We ran r2SCAN on interstitial Cu in amorphous TiO2 (mean over sites) (remark: the same calculation in HSE06 failed its lab check; a learned potential made the glass) and found that its ε(+2/+3) − E_v is 0.63 eV, its ε(+1/+2) − E_v is 1.68 eV, its ε(0/+1) − E_v is 2.83 eV and its ε(-1/0) − E_v is 2.97 eV.
When zinc-site dysprosium in Zn3GaAlSe6 (R3) is calculated with r²SCAN with HSE06 band edges (remark: 4f levels left out), the ε(-3/-1) − E_v is 2.55 eV and the E_c − ε(-3/-1) is 0.03 eV.
We ran HSE06 on scandium-site niobium in a-Sc2O3 (mean over sites) (remark: this method failed its lab check; a learned potential made the glass) and found that its ε(+1/+2) − E_v is 3.60 eV, its E_c − ε(+1/+2) is 1.89 eV, its ε(0/+1) − E_v is 4.22 eV, its E_c − ε(0/+1) is 1.27 eV, its ε(-1/0) − E_v is 4.69 eV and its E_c − ε(-1/0) is 0.80 eV.
When antisite phosphorus on the gallium sublattice in chalcopyrite GaAs0.5P0.5 is calculated with r²SCAN with HSE06 band edges, the ε(-2/-1) − E_v is 1.88 eV and the E_c − ε(-2/-1) is 0.17 eV.
When a defect pair of oxygen-site fluorine and indium-site zinc in bixbyite In2O3 is calculated with r2SCAN, the ε(0/+1) − E_v is 0.21 eV.
We ran PBE0 on a defect pair of boron-site magnesium and a boron-site vacancy in zincblende BN (remark: Mg_B–v_B can rearrange into a lower defect) and found that its ε(-2/-1) − E_v is 2.93 eV and its ε(-3/-2) − E_v is 3.23 eV.
We ran r²SCAN+rVV10 with HSE06 band edges on tellurium-site arsenic in pyrite-type MgTe2 and found that its ε(-1/0) − E_v is 0.05 eV and its E_c − ε(-1/0) is 1.77 eV.
When a cadmium interstitial in CsRb2CdH5 (I4/mcm) is calculated with DD-RSH-CAM, the ε(0/+2) − E_v is 3.00 eV, the E_c − ε(0/+2) is 2.28 eV, the ε(-1/0) − E_v is 4.12 eV, the E_c − ε(-1/0) is 1.15 eV, the ε(-2/-1) − E_v is 4.29 eV and the E_c − ε(-2/-1) is 0.99 eV.
When selenium-site fluorine in Ag2CdSiSe3S (Cm) (site 2a at 0.67 0 0.24) is calculated with DD-RSH-CAM, the ε(0/+1) − E_v is 1.89 eV and the E_c − ε(0/+1) is 0.02 eV.
When Al on Zn's site in NaZnPO4 (P21/c) is calculated with HSE06 (remark: further charges may be stable), the ε(-1/+1) − E_v is 5.58 eV and the E_c − ε(-1/+1) is 0.29 eV.
When zinc-site aluminum in ZnInPS (R3m) is calculated with HSE06, the ε(0/+1) − E_v is 1.68 eV and the E_c − ε(0/+1) is 0.02 eV.
We ran HSE06 on antisite zinc on the strontium sublattice in double perovskite Sr2ZnMoO6 (I4/m) and found that its ε(+2/+3) − E_v is 0.95 eV, its E_c − ε(+2/+3) is 2.69 eV, its ε(0/+2) − E_v is 1.25 eV and its E_c − ε(0/+2) is 2.40 eV.
We ran HSE06 on a selenium interstitial in defect chalcopyrite ZnGa2Se4 and found that its ε(0/+2) − E_v is 0.70 eV and its E_c − ε(0/+2) is 1.82 eV.
When a defect pair of carbon-site boron and silicon-site beryllium in 4H-SiC (P63mc) is calculated with HSE06 (remark: B_C–Be_Si(+2) can rearrange into a lower defect; B_C–Be_Si(+2) has rearranged away from the named sites; B_C–Be_Si can rearrange into a lower defect), the ε(-1/+2) − E_v is 0.61 eV and the E_c − ε(-1/+2) is 2.53 eV.
When sulfur-site tin in 2H-WS2 (P63/mmc) is calculated with r²SCAN+rVV10 with HSE06 band edges, the ε(0/+1) − E_v is 0.06 eV, the E_c − ε(0/+1) is 1.52 eV, the ε(-1/0) − E_v is 0.65 eV, the E_c − ε(-1/0) is 0.93 eV, the ε(-2/-1) − E_v is 1.13 eV and the E_c − ε(-2/-1) is 0.45 eV.
We ran HSE06 on an oxygen-site vacancy in BaGa4O7 (Pmn21) (site 4b at 0.13 0.72 0.86) (remark: further charges may be stable) and found that its ε(0/+2) − E_v is 2.79 eV and its E_c − ε(0/+2) is 1.79 eV.
When Al on Zn's site in Zn2TeSe (P3m1) (site 1b at 1/3 2/3 0.47) is calculated with r²SCAN+rVV10 with HSE06 band edges, the ε(0/+1) − E_v is 1.48 eV and the E_c − ε(0/+1) is 0.02 eV.
We ran HSE06 on interstitial Cd in zinc-blende CdSe (F-43m) (remark: further charges may be stable) and found that its ε(+1/+2) − E_v is 1.46 eV, its E_c − ε(+1/+2) is 0.06 eV, its ε(0/+1) − E_v is 1.51 eV and its E_c − ε(0/+1) is 0.01 eV.
When zirconium-site holmium in orthorhombic-I ZrO2 is calculated with HSE06 (remark: 4f levels left out), the ε(-1/+1) − E_v is 0.94 eV and the E_c − ε(-1/+1) is 4.43 eV.
We ran DD-RSH-CAM on Li on Sr's site in Sr2MgTeO6 (C2/m) and found that its ε(-1/0) − E_v is 1.91 eV and its E_c − ε(-1/0) is 4.48 eV.
We ran r²SCAN with HSE06 band edges on an oxygen-site vacancy in CuMgVO4 (Cmcm) (site 8g at 0.25 0.02 0.25) (remark: further charges may be stable) and found that its ε(0/+2) − E_v is 1.48 eV and its E_c − ε(0/+2) is 1.16 eV.
When S on As's site in SrAs (P-62m) (site 4h at 1/3 2/3 0.21) is calculated with HSE06 (remark: further charges may be stable), the ε(-1/0) − E_v is 0.20 eV and the E_c − ε(-1/0) is 0.45 eV.
When Pr on Cd's site in CsCdBr3 (P63/mmc) is calculated with HSE06 (remark: further charges may be stable; 4f levels left out), the ε(-1/+1) − E_v is 3.30 eV and the E_c − ε(-1/+1) is 0.82 eV.
When a defect pair of germanium-site phosphorus and a silicon-site vacancy in zincblende Si0.5Ge0.5 (F-43m) (an ordered alloy) is calculated with r2SCAN, the ε(0/+1) − E_v is -0.01 eV, the ε(-1/0) − E_v is 0.29 eV and the ε(-2/-1) − E_v is 0.65 eV.